Computed values

## beta-lithium phosphate (Pmn2_1, no. 31)
G0W0@r²SCAN results
lifetime of electrons 15 eV above the conduction bottom by G0W0: 11.01 fs